Computed values

* GeSi10C (P3m1, #156): MACE-MPA-0 (machine-learned potential) lowest optical phonon frequency at Γ (imaginary shown as negative) 58.47 cm-1
* C4H9N (P21/c): r2SCAN+rVV10 principal EFG component V_zz at the N site -9.24 ×10²¹ V/m², η_Q(N) 0.37, modulus of the nitrogen nuclear quadrupole coupling e²Qq/h 4.57 MHz, highest N NQR frequency 3.84 MHz
* cesium potassium tin sulfide CsKSnS3 (C2/m, #12): r2SCAN+rVV10 shortest Sn–S bond length 2.33 Å, shortest K–S bond length 3.10 Å, shortest Cs–S bond length 3.45 Å
* Ag-Au compound Ag3Au5 (Amm2, #38): r2SCAN meta-GGA theoretical band gap E_g 0.0 eV
* ordered Mg0.75Cd0.25O (R-3m, #166): DFT (PBEsol) theoretical minimum direct band gap 2.231 eV
* zirconium vanadium tin selenide ZrVSnSe6 (Cm, #8), freestanding sheet, layer count 1: r2SCAN+D3(BJ) cleavage energy E_cl 0.4 J/m²
* cesium silver americium iodide Cs2AgAmI6 (Fm-3m, #225): r2SCAN+rVV10 local magnetic moment on Ag -0.04 Bohr magnetons, local magnetic moment on Am 6.09 Bohr magnetons, local magnetic moment on I -0.04 Bohr magnetons
* MoSi2-type Au2Al: HSE12 volume per atom 16 Å³/atom
* (NH4)2SrFe(CN)6 (P21/c), holes: r2SCAN+SOC (remark: The holes are so heavy that they may hop rather than move in bands, which the calculation assumes) (S²σ/τ)_max at T = 300 K 4.5 ×10¹⁰ W/(m K² s), (S²σ/τ)_max at T = 600 K 4.6 ×10¹⁰ W/(m K² s), (S²σ/τ)_max at T = 900 K 4.1 ×10¹⁰ W/(m K² s)
* strontium nickel vanadium oxide SrNi2V2O8 (R-3, #148), for T = 300 K: r2SCAN+U thermal-conductivity-weighted median phonon group velocity 2.2 km/s
* Ba-Ir-Zn-Al compound BaIrZnAl2 (P4/mmm, #123): r2SCAN meta-GGA interband ε_2 at 0.5 eV 4.2, interband ε_2 at 0.75 eV 5.6, interband ε_2 at 1 eV 5.9, interband ε_2 at 1.25 eV 6.0, interband ε_2 at 1.5 eV 8.6, interband ε_2 at 2 eV 12
* Sc-Ni compound Sc5Ni3 (P63/mcm, #193): r2SCAN meta-GGA interstitial electron count per f.u. 0.28
* Ti-Mo-Ru compound TiMo2Ru3 (P4/mmm, #123): r2SCAN meta-GGA E_f -0.1 eV atom⁻¹
* lanthanum iron nitride LaFeN3 (C2/m, #12): r2SCAN meta-GGA volume per atom 16 Å³/atom
* TaWCN (P-6m2, #187): HSE06 hybrid DFT theoretical band gap E_g 0.0 eV
* niobium tungsten carbide NbWC (P4/nmm, #129): DFT (PBEsol) incompressibility 295 GPa
* Y2IrPt3Ge4 (P-4m2): r2SCAN meta-GGA theoretical SOC-corrected band gap 0.00 eV
* amorphous InGaZnO4, Ni on Ga's site: HSE06 hybrid DFT (remark: this method missed its lab check; a learned potential made the glass) site-to-site standard deviation of the vertical transition level (-1 → 0) relative to the valence band maximum 0.23 eV
* Rb3AuSeS (R3c, #161): r2SCAN meta-GGA lowest optical phonon frequency at Γ (imaginary shown as negative) 45.70 cm-1, mean high-frequency relative permittivity 3.356, n_∞ (orientational average) 1.832, optical anisotropy Δn (n_e − n_o) 0.297
* cubic aluminum arsenide (110) deposited on cubic germanium(110): r2SCAN+rVV10 valence-band edge of AlAs above that of Ge -1.17 eV [lab value: the interface of Ge with AlAs: valence band offset 0.95 eV (Ge's edge is the higher)]
* barium cyanate (R-3c, #167): r2SCAN meta-GGA incompressibility 50 GPa
* CuPt-ordered In0.5Ga0.5P, Sn replacing In: HSE06 hybrid DFT charge-state transition level (0/+) referenced to the VBM 1.47 eV, charge-state transition level (0/+) under the CBM 0.01 eV
* Ta-Nb-Fe compound Ta5Nb4Fe (P4/mmm, #123): r2SCAN+SOC orbital moment of Fe for c-axis magnetisation 0.066 Bohr magnetons, orbital magnetic moment of iron with spins along the a axis 0.064 Bohr magnetons
* SnSi6C7 (I-4m2, #119): GFN1-xTB (tight binding) volume per atom 12 Å³/atom